r²SCAN with HSE06 band edges run on tetragonal AgAl₃As₂Se₂ (space group #115), Eu_Ag center (remark: further charges may be stable) finished: number of unpaired electrons (q = +1) = 7